r2SCAN meta-GGA run on Zr2CuGe4 [Cmcm] (remark: metallic, and in good metals electrons carry most of the heat) finished: electronic thermal conductivity by Wiedemann Franz at 300 K = 26 W/(m K), bulk over shear modulus = 1.51, longitudinal sound speed = 5.58 km/s, transverse sound speed = 3.31 km/s, mean sound speed = 3.67 km/s, Debye temperature = 423 K, minimum lattice thermal conductivity = 1.0 W/(m K)
r2SCAN meta-GGA run on Hf4N2Zn [Cmcm, no. 63] (remark: metallic, and in good metals electrons carry most of the heat) finished: electronic thermal conductivity by Wiedemann Franz at 300 K = 27 W/(m K), bulk over shear modulus = 1.60, longitudinal sound speed = 5.23 km/s, transverse sound speed = 3.06 km/s, mean sound speed = 3.39 km/s, Debye temperature = 410 K, minimum lattice thermal conductivity = 1.0 W/(m K)
r2SCAN meta-GGA run on AlV2 [I4/mmm, no. 139] (remark: metallic, and in good metals electrons carry most of the heat) finished: electronic thermal conductivity by Wiedemann Franz at 300 K = 26 W/(m K), bulk over shear modulus = 1.40, longitudinal sound speed = 6.98 km/s, transverse sound speed = 4.22 km/s, mean sound speed = 4.67 km/s, Debye temperature = 575 K, minimum lattice thermal conductivity = 1.5 W/(m K)
r2SCAN meta-GGA run on Ni2VZn [P4/mmm, no. 123] (remark: metallic, and in good metals electrons carry most of the heat) finished: electronic thermal conductivity by Wiedemann Franz at 300 K = 57 W/(m K), bulk over shear modulus = 2.22, longitudinal sound speed = 6.10 km/s, transverse sound speed = 3.24 km/s, mean sound speed = 3.62 km/s, Debye temperature = 476 K, minimum lattice thermal conductivity = 1.4 W/(m K)
r2SCAN meta-GGA run on La3NiAl5 [P-62m] (remark: metallic, and in good metals electrons carry most of the heat) finished: electronic thermal conductivity by Wiedemann Franz at 300 K = 7.7 W/(m K), bulk over shear modulus = 1.74, longitudinal sound speed = 4.80 km/s, transverse sound speed = 2.74 km/s, mean sound speed = 3.04 km/s, Debye temperature = 319 K, minimum lattice thermal conductivity = 0.71 W/(m K)
r2SCAN meta-GGA run on half-Heusler MgPtSb [F-43m, no. 216] (remark: metallic, and in good metals electrons carry most of the heat) finished: electronic thermal conductivity by Wiedemann Franz at 300 K = 63 W/(m K), bulk over shear modulus = 2.76, longitudinal sound speed = 4.14 km/s, transverse sound speed = 2.05 km/s, mean sound speed = 2.30 km/s, Debye temperature = 249 K, minimum lattice thermal conductivity = 0.61 W/(m K)
r2SCAN meta-GGA run on AsC2Hf4Sb [P-6m2, no. 187] (remark: metallic, and in good metals electrons carry most of the heat) finished: electronic thermal conductivity by Wiedemann Franz at 300 K = 13 W/(m K), bulk over shear modulus = 2.31, longitudinal sound speed = 4.72 km/s, transverse sound speed = 2.47 km/s, mean sound speed = 2.76 km/s, Debye temperature = 323 K, minimum lattice thermal conductivity = 0.83 W/(m K)
r2SCAN meta-GGA run on CdHf [P4/nmm, no. 129] (remark: metallic, and in good metals electrons carry most of the heat) finished: electronic thermal conductivity by Wiedemann Franz at 300 K = 42 W/(m K), bulk over shear modulus = 2.25, longitudinal sound speed = 3.51 km/s, transverse sound speed = 1.86 km/s, mean sound speed = 2.08 km/s, Debye temperature = 223 K, minimum lattice thermal conductivity = 0.52 W/(m K)
r2SCAN meta-GGA run on CaIr2Si2 [I4/mmm] (remark: metallic, and in good metals electrons carry most of the heat) finished: electronic thermal conductivity by Wiedemann Franz at 300 K = 65 W/(m K), bulk over shear modulus = 1.51, longitudinal sound speed = 5.47 km/s, transverse sound speed = 3.24 km/s, mean sound speed = 3.59 km/s, Debye temperature = 418 K, minimum lattice thermal conductivity = 1.0 W/(m K)
r2SCAN meta-GGA run on α-SV3, temp. 300 K (remark: metallic, and in good metals electrons carry most of the heat; the lattice part leaves out scattering by electrons, so may be too high) finished: electronic thermal conductivity by Wiedemann Franz at 300 K = 3.9 W/(m K), lattice thermal conductivity = 11 W/(m K), isotopically pure lattice thermal conductivity = 11 W/(m K), lattice thermal conductivity in 100 nm grains = 6.2 W/(m K), lattice thermal diffusivity = 3.7 mm²/s, isochoric heat capacity = 2.89 MJ/(m³ K), heat capacity weighted anharmonic linewidth percent of frequency = 0.86